Calculated properties

compound & space group & functional & result \\
\hline
Fe11O12 & P-1 & r²SCAN+U & average Bader charge of Fe 1.51 e; average Bader charge of O -1.39 e \\
CuAu5Ga2 & Pbam & r²SCAN & average Bader charge of Cu 0.41 e; average Bader charge of Au -0.37 e; average Bader charge of Ga 0.73 e \\
ZnPd9Fe2 & P4/mmm, no. 123 & r²SCAN & average Bader charge of Fe 0.85 e; average Bader charge of Pd -0.25 e; average Bader charge of Zn 0.55 e \\
Ra2PoO & P4/nmm, no. 129 & r²SCAN+rVV10 & average Bader charge of Ra 1.45 e; average Bader charge of Po -1.40 e; average Bader charge of O -1.51 e \\
Zr2Fe2GeSiC & Cm & r²SCAN & average Bader charge of Zr 1.66 e; average Bader charge of Fe 0.17 e; average Bader charge of Ge -1.11 e; average Bader charge of Si -0.87 e; average Bader charge of C -1.69 e \\
Ta2Al4C5 & R-3m & r²SCAN & average Bader charge of Ta 1.97 e; average Bader charge of Al 2.39 e; average Bader charge of C -2.70 e \\
K2NaAgCl4 & Imma & r²SCAN+rVV10 & average Bader charge of K 0.84 e; average Bader charge of Na 0.88 e; average Bader charge of Ag 0.61 e; average Bader charge of Cl -0.79 e \\
PtMn3Nb2 & R-3m, no. 166 & r²SCAN & average Bader charge of Nb 0.83 e; average Bader charge of Mn 0.07 e; average Bader charge of Pt -1.88 e \\